- Ca(HF2)2 (Fddd): r2SCAN, harmonic r2SCAN-calculated lowest optical vibrational frequency at Γ (minus sign for imaginary modes) 56 cm^-1, r2SCAN minimum phonon frequency ω$_{min}$ over cell-doubling modes (< 0 if imaginary) 70 cm^-1, largest-magnitude imaginary frequency in the r2SCAN phonon spectrum (shown as negative, 0 if none) 0 cm^-1, phonon cutoff frequency from r2SCAN 2001 cm^-1, vibrational entropy S$_{vib}$ at 298 K (r2SCAN) 133.0 J/(mol K)